Compound & Symmetry & Method & Elastic shear modulus [GPa] & E [GPa] \\
\hline
ScNiAlSi & Cmc2$_1$ & PBE & 76 & 189 \\
beta-NaGaO$_2$ & - & r²SCAN & 34 & 91 \\
BaNdTi2O6 & P4/mmm & PBE & 94 & 239 \\
Sr$_2$PdO$_3$ & Immm & r²SCAN+rVV10 & 66 & 165 \\
U2VN4 & I4/mmm & r²SCAN & 116 & 288 \\
NiTiF6 & R-3 & r²SCAN & 34.2 & 69 \\
La$_2$Ir$_9$Be$_4$Pb$_2$ & P6/mmm & r²SCAN & 48 & 132 \\
LiCuAl$_5$ & P4/mmm & r²SCAN & 39 & 100 \\